BaSiN2 (space group R3) | DFT-r2SCAN | unit cell volume (hexagonal axes, Z = 9) 580.7 Å³ | volume per atom 16.13 Å³